Calculated properties

Within HSE06+SOC, the In0.3125Al0.6875P0.5625Sb0.4375/In0.5Al0.4375Ga0.0625As heterojunction, strained to InP (001) is found to have an Ev(In0.3125Al0.6875P0.5625Sb0.4375) - Ev(In0.5Al0.4375Ga0.0625As) of 0.237 eV, a computed Eg(In0.3125Al0.6875P0.5625Sb0.4375) of 1.467 eV and a computed Eg(In0.5Al0.4375Ga0.0625As) of 1.303 eV. Within DFT-r2SCAN, SrHg2Ga2 (P4/nmm) (-1% biaxial strain in the (110) plane) is found to have a computed band gap of 0.00 eV. Within DFT-r2SCAN, ZnCu2Sr (R-3m, #166) is found to have a Sr-site Vzz of -6.99 ×10²¹ V/m², an EFG asymmetry (Sr) of 0.00, a magnitude of CQ(Sr) of 51.5 MHz, a highest Sr NQR frequency of 8.59 MHz, a Cu-site Vzz of 6.18 ×10²¹ V/m² and an EFG asymmetry (Cu) of 0.00. Within DFT-r2SCAN, SrNiIn3 (I4mm) is found to have a Sr-site Vzz of 2.86 ×10²¹ V/m², an EFG asymmetry (Sr) of 0.00, a magnitude of CQ(Sr) of 21.1 MHz and a highest Sr NQR frequency of 3.51 MHz. Within DFT-PBEsol, Sn2BeMgAs4 (I-4, #82) is found to have a computed direct band gap of 0.476 eV. Within DFT-r2SCAN, WLi2O4-I (300 K) is found to have a κL of 3.3 W/mK, an isotope-pure lattice thermal conductivity (LTC) of 3.4 W/mK, a lattice thermal conductivity κL for 100 nm grains of 2.2 W/mK, a lattice contribution to the thermal diffusivity of 1.5 mm²/s, a volumetric heat capacity at constant volume of 2.21 MJ/(m³ K) and an anharmonic phonon linewidth as a percentage of phonon frequency (weighted by heat capacity) of 2.2. Within MS1, AuAgMg2Se4 (Cmmm, #65) (remark: doubtful: the gap is so narrow that the bands may be inverted) is found to have a direction-averaged hole mass mh (harmonic mean) of 0.534 m_0. NiZr4Si (P4/mcc, #124) was studied in DFT-r2SCAN, where its mean Bader charge on zirconium atoms equals 0.79 e, its mean Bader charge on nickel atoms equals -1.52 e and its mean Bader charge on silicon atoms equals -1.64 e. Within DFT-PBEsol, AgPd2W(110) (P4/mmm, #123) (5.9 Å thick layer) is found to have a density of states within about 0.2 eV of the Fermi energy of 0.516 states/eV per atom. Within DFT-PBEsol, Sn4Au2PdCo (C2/m, #12) is found to have a min. optical phonon freq. at Γ (imag. as negative) of 52.97 1/cm. Pt2LaSb2 (P2_1/m, #11) was studied in DFT-r2SCAN, where its unscreened plasma frequency equals 3.49 eV, its root-mean-square Fermi velocity equals 5.62 ×10⁵ m/s, its ρλ equals 24.3 ×10⁻¹⁶ Ω m², its plasma frequency along the direction where it is lowest equals 2.59 eV, its largest principal plasma frequency equals 4.34 eV and its ρλ product along the best axis equals 16.0 ×10⁻¹⁶ Ω m². Within DFT-HSE06, In2Zn5Ba3O11(110) (F-43m, #216) (outermost layer ZnO2 (out of Zn3InO6), subsurface 2 Ba, O, Zn2InO4 (out of Zn3InO6) and Ba2Zn4In2O8, from the bulk band edges) is found to have a CBM depth below vacuum of 2.70 eV. Within DFT-r2SCAN, ScAg3F7 (Cm, #8) is found to have an unscreened plasma frequency of 0.44 eV, a root-mean-square Fermi velocity of 0.49 ×10⁵ m/s, a ρλ of 137 ×10⁻¹⁶ Ω m², a plasma frequency along the direction where it is lowest of 0.25 eV, a largest principal plasma frequency of 0.53 eV and a ρλ product along the best axis of 101 ×10⁻¹⁶ Ω m². Within DFT (LDA), CTiV (P-3m1, #164) (4:4 superlattice) is found to have a density of states within about 0.4 eV of the Fermi energy of 0.812 states/eV per atom. WThB4 (Cmmm, #65) was studied in DFT-r2SCAN, where its computed band gap equals 0.00 eV. Within DFT-r2SCAN, Mo6WNb (P4/mmm, #123) is found to have a Bader volume averaged over Nb sites of 14.2 Å³, a Bader volume averaged over W sites of 17.1 Å³ and a Bader volume averaged over Mo sites of 16.0 Å³. KRbSb2S4 (C2, #5) was studied in TASK (remark: doubtful), where its average electron effective mass equals 0.99 m_0. Within MACE-MPA-0 (machine-learned potential), PtTa (Pmma, #51) (+1% strain applied along the [001] axis) is found to have a strain energy of 1.532 meV/atom and an axial stress under uniaxial loading (tensile positive) of 2.961 GPa. NbOBr2 (C2) was studied in r2SCAN and r2SCAN+rVV10, where its maximum polar LO phonon wavenumber equals 837 1/cm. Within r2SCAN+U, Co5Mn3O16 (Cm) is found to have a Bader volume averaged over Co sites of 6.7 Å³, a Bader volume averaged over Mn sites of 6.6 Å³ and a Bader volume averaged over O sites of 11.1 Å³. Within DFT-HSE06, VInCuO5 (P2_1/c, #14) is found to have a max abs(m) in Cu atomic spheres of 0.76 μB and a max abs(m) in O atomic spheres of 0.15 μB. InAg2Se2S(010) (Cc, #9) (6.2 Å thick layer) was studied in DFT-PBEsol, where its work function φ equals 5.70 eV. Within vdW-DF2, WMnPbO6 (P312, #149) (moments aligned ↑↑↓↓) is found to have a maximum local spin moment of 2.611 μB and an E − E(FM start) of -6.444 meV per Mn atom. Within DFT-r2SCAN, LaBN (Cmcm) is found to have a magnitude of CQ(B) of 1.43 MHz, a highest B NQR frequency of 0.720 MHz, a N-site Vzz of 1.13 ×10²¹ V/m², an EFG asymmetry (N) of 0.63, a magnitude of CQ(N) of 0.559 MHz and a highest N NQR frequency of 0.508 MHz.